Task: estimate the r²SCAN with HSE06 band edges result for V_{Si} in Ba3Ca2Si2N6 [C2/c] (growth conditions giving the lowest defect formation energy).
Answer: formation energy with Fermi level at valence band top (charge +4) 0.75 eV, formation energy with Fermi level at valence band top (charge +3) 1.50 eV, formation energy with Fermi level at valence band top (charge +2) 0.77 eV, formation energy with Fermi level at valence band top (charge +1) 2.29 eV, formation energy with Fermi level at valence band top (charge -1) 5.71 eV and formation energy with Fermi level at valence band top (charge -2) 7.84 eV

Q: What does r²SCAN with HSE06 band edges give for Al_{Ca} in Ca3Al2Si3O12 [Ia-3d] (growth conditions giving the lowest defect formation energy)?
A: The formation energy with Fermi level at valence band top (charge +1) is -2.47 eV, the formation energy with Fermi level at valence band top (charge 0) is 3.61 eV and the formation energy with Fermi level at valence band top (charge -1) is 10.31 eV.

Task: estimate the r²SCAN with HSE06 band edges result for Co on Zn's site in SrZn2O3 [Immm] (in the growth that favours it most) (remark: further charges may be stable).
Answer: formation energy with Fermi level at valence band top (charge +1) -1.42 eV and formation energy with Fermi level at valence band top (charge -1) 3.55 eV

Task: estimate the r²SCAN with HSE06 band edges result for Al_{Mg} in tilasite (CaMg(AsO4)F) (growth conditions giving the lowest defect formation energy).
Answer: formation energy with Fermi level at valence band top (charge +1) -3.32 eV and formation energy with Fermi level at valence band top (charge -1) 6.88 eV

Task: estimate the r²SCAN+rVV10 with HSE06 band edges result for Ho_{Rb} in Cs2Rb3Br5 [C2/m] (Wyckoff 2a (0, 0, 0), at the chemical potential limit that most favors the defect) (remark: further charges may be stable).
Answer: formation energy with Fermi level at valence band top (charge +2) -6.96 eV

Task: estimate the r²SCAN+rVV10 with HSE06 band edges result for V_{Ag} in AgMg2InSe4 [I-42m] (growth conditions giving the lowest defect formation energy) (remark: further charges may be stable).
Answer: formation energy with Fermi level at valence band top (charge +1) 1.54 eV, formation energy with Fermi level at valence band top (charge 0) 1.28 eV and formation energy with Fermi level at valence band top (charge -1) 1.71 eV

Q: What does r²SCAN+rVV10 with HSE06 band edges give for I_{Te} in B1 lead monotelluride (growth conditions giving the lowest defect formation energy) (remark: further charges may be stable)?
A: The formation energy with Fermi level at valence band top (charge +1) is -0.63 eV and the formation energy with Fermi level at valence band top (charge 0) is 0.52 eV.

Task: estimate the r²SCAN with HSE06 band edges result for Mg_{Bi} in BiMgVO5 [P21/c] (growth conditions giving the lowest defect formation energy).
Answer: formation energy with Fermi level at valence band top (charge +1) 2.02 eV, formation energy with Fermi level at valence band top (charge 0) 2.24 eV and formation energy with Fermi level at valence band top (charge -1) 3.38 eV

Task: estimate the r²SCAN with HSE06 band edges result for Pm_{K} in alpha-potassium acid fluoride [I4/mcm] (growth conditions giving the lowest defect formation energy).
Answer: formation energy with Fermi level at valence band top (charge +2) -7.93 eV, formation energy with Fermi level at valence band top (charge +1) 0.09 eV, formation energy with Fermi level at valence band top (charge 0) 6.65 eV and formation energy with Fermi level at valence band top (charge -1) 16.00 eV

Task: estimate the r²SCAN+rVV10 with HSE06 band edges result for V_{Cu} in Cu2InGaTe2Se2 [C2] (2b lattice site, (x, y, z) = (0, 0.27, 0.5), growth limit where this defect forms most easily).
Answer: formation energy with Fermi level at valence band top (charge 0) 0.34 eV and formation energy with Fermi level at valence band top (charge -1) 0.37 eV

Task: estimate the r²SCAN with HSE06 band edges result for C_{O} in Zn2Te3O8 [C2/c] (8f site at (0.24, 0.52, 0.46), most favorable growth conditions for the defect) (remark: further charges may be stable).
Answer: formation energy with Fermi level at valence band top (charge +1) 3.54 eV, formation energy with Fermi level at valence band top (charge 0) 5.99 eV and formation energy with Fermi level at valence band top (charge -1) 8.42 eV

Task: estimate the r²SCAN with HSE06 band edges result for V_{H} in MgSO4·H2O [C2/c] (growth conditions giving the lowest defect formation energy).
Answer: formation energy with Fermi level at valence band top (charge 0) 2.16 eV and formation energy with Fermi level at valence band top (charge -1) 3.97 eV

Q: What does r²SCAN with HSE06 band edges give for Li on Rb's site in Rb2Li2SiO4 [P-1] (site 2i at 0.29 0.73 0.02, in the growth that favours it most)?
A: The formation energy with Fermi level at valence band top (charge -1) is 6.36 eV.

Q: What does r²SCAN with HSE06 band edges give for Tm on Ba's site in Ba3Si2B6O16 [P-1] (site 1a at 0 0 0, in the growth that favours it most) (remark: further charges may be stable)?
A: The formation energy with Fermi level at valence band top (charge +1) is -3.18 eV.

Q: What does r²SCAN with HSE06 band edges give for H_{i} in TaRuAs [F-43m] (growth conditions giving the lowest defect formation energy)?
A: The formation energy with Fermi level at valence band top (charge +1) is 0.94 eV and the formation energy with Fermi level at valence band top (charge -1) is 3.38 eV.

Q: What does r²SCAN+rVV10 with HSE06 band edges give for Mg vacancy in Mg2CdTe3 [Cc] (site 4a at 0 0.08 0, in the growth that favours it most) (remark: further charges may be stable)?
A: The formation energy with Fermi level at valence band top (charge +3) is 1.42 eV, the formation energy with Fermi level at valence band top (charge +2) is 1.41 eV, the formation energy with Fermi level at valence band top (charge 0) is 2.31 eV, the formation energy with Fermi level at valence band top (charge -1) is 2.76 eV and the formation energy with Fermi level at valence band top (charge -2) is 4.09 eV.

Task: estimate the r²SCAN+rVV10 with HSE06 band edges result for Sb on Sn's site in Ag2SnSe3 [Imm2] (in the growth that favours it most).
Answer: formation energy with Fermi level at valence band top (charge +1) 0.47 eV, formation energy with Fermi level at valence band top (charge 0) 0.53 eV and formation energy with Fermi level at valence band top (charge -1) 0.89 eV

Q: What does r²SCAN with HSE06 band edges give for Te_{In} in Rb2In2(Te4O10)(TeO3)2 [P-1] (Wyckoff position 1f (0.5, 0, 0.5), growth conditions most favorable for the defect) (remark: further charges may be stable)?
A: The formation energy with Fermi level at valence band top (charge +3) is -4.22 eV, the formation energy with Fermi level at valence band top (charge +2) is -2.51 eV and the formation energy with Fermi level at valence band top (charge +1) is -1.43 eV.

Q: What does r²SCAN with HSE06 band edges give for Al_{In} in InAl3As4 [P-43m] (growth conditions giving the lowest defect formation energy)?
A: The formation energy with Fermi level at valence band top (charge 0) is -0.06 eV.

Task: estimate the r²SCAN with HSE06 band edges result for N on Se's site in FeSe2 [Pa-3] (in the growth that favours it most).
Answer: formation energy with Fermi level at valence band top (charge +2) 1.35 eV, formation energy with Fermi level at valence band top (charge 0) 4.16 eV and formation energy with Fermi level at valence band top (charge -1) 5.73 eV

Q: What does r²SCAN with HSE06 band edges give for Cu vacancy in Cu2ZnSnS4 [Pmn21] (in the growth that favours it most)?
A: The formation energy with Fermi level at valence band top (charge 0) is 0.99 eV and the formation energy with Fermi level at valence band top (charge -1) is 1.06 eV.

Q: What does r²SCAN with HSE06 band edges give for interstitial H in CaBi2O4 [C2/m] (in the growth that favours it most) (remark: further charges may be stable)?
A: The formation energy with Fermi level at valence band top (charge +1) is -1.55 eV, the formation energy with Fermi level at valence band top (charge 0) is 1.15 eV and the formation energy with Fermi level at valence band top (charge -1) is 4.19 eV.

Q: What does r²SCAN with HSE06 band edges give for Sn_{Ga} in monoclinic digallium trisulfide (Wyckoff 4a (0, 0.07, 0), at the chemical potential limit that most favors the defect)?
A: The formation energy with Fermi level at valence band top (charge +1) is -0.42 eV, the formation energy with Fermi level at valence band top (charge 0) is 1.33 eV and the formation energy with Fermi level at valence band top (charge -1) is 3.27 eV.

Task: estimate the r²SCAN with HSE06 band edges result for Ge vacancy in Li4GeO4 [Cmcm] (in the growth that favours it most) (remark: further charges may be stable).
Answer: formation energy with Fermi level at valence band top (charge +3) 1.57 eV, formation energy with Fermi level at valence band top (charge +2) 1.66 eV, formation energy with Fermi level at valence band top (charge +1) 3.29 eV, formation energy with Fermi level at valence band top (charge 0) 5.10 eV, formation energy with Fermi level at valence band top (charge -1) 7.23 eV and formation energy with Fermi level at valence band top (charge -2) 10.63 eV

Task: estimate the r²SCAN with HSE06 band edges result for Cl_{S} in FePS [P21/c] (growth conditions giving the lowest defect formation energy).
Answer: formation energy with Fermi level at valence band top (charge +1) 1.22 eV, formation energy with Fermi level at valence band top (charge 0) 1.96 eV and formation energy with Fermi level at valence band top (charge -1) 3.30 eV

Q: What does r²SCAN+rVV10 with HSE06 band edges give for V_{As} in CdSnAsP [I212121] (growth conditions giving the lowest defect formation energy)?
A: The formation energy with Fermi level at valence band top (charge 0) is 1.47 eV and the formation energy with Fermi level at valence band top (charge -1) is 1.77 eV.

Q: What does r²SCAN+rVV10 with HSE06 band edges give for O_{S} in alpha-mercury(II) sulfide (growth conditions giving the lowest defect formation energy)?
A: The formation energy with Fermi level at valence band top (charge +2) is 0.48 eV, the formation energy with Fermi level at valence band top (charge +1) is 1.75 eV, the formation energy with Fermi level at valence band top (charge 0) is 1.18 eV, the formation energy with Fermi level at valence band top (charge -1) is 3.52 eV and the formation energy with Fermi level at valence band top (charge -2) is 5.49 eV.

Task: estimate the r²SCAN with HSE06 band edges result for Co_{Ba} in Ba4B2ON4 [Cmce] (8f site at (0, 0.19, 0.31), most favorable growth conditions for the defect).
Answer: formation energy with Fermi level at valence band top (charge -3) 12.37 eV

Q: What does r²SCAN with HSE06 band edges give for Cl_{O} in bismuth vanadium tetraoxide [Pbcn] (Wyckoff 8d, x = 0.15, y = 0.31, z = 0.04, optimal growth conditions for forming this defect) (remark: further charges may be stable)?
A: The formation energy with Fermi level at valence band top (charge +1) is -1.25 eV and the formation energy with Fermi level at valence band top (charge 0) is 1.31 eV.

Q: What does r²SCAN with HSE06 band edges give for Na_{i} in α-trisilicon tetranitride (growth conditions giving the lowest defect formation energy) (remark: further charges may be stable)?
A: The formation energy with Fermi level at valence band top (charge +1) is -2.80 eV.

Task: estimate the r²SCAN+rVV10 with HSE06 band edges result for Co_{Al} in Sr3AlAs3 [Cmce] (growth conditions giving the lowest defect formation energy).
Answer: formation energy with Fermi level at valence band top (charge -3) 5.52 eV

Task: estimate the r²SCAN with HSE06 band edges result for C_{O} in lanthanum pyrosilicate [P1] (Wyckoff 1a (0.56, 0.63, 0.11), at the chemical potential limit that most favors the defect).
Answer: formation energy with Fermi level at valence band top (charge +4) -4.79 eV, formation energy with Fermi level at valence band top (charge +3) -3.06 eV, formation energy with Fermi level at valence band top (charge +2) -2.31 eV, formation energy with Fermi level at valence band top (charge +1) 0.35 eV, formation energy with Fermi level at valence band top (charge -1) 6.79 eV and formation energy with Fermi level at valence band top (charge -2) 10.64 eV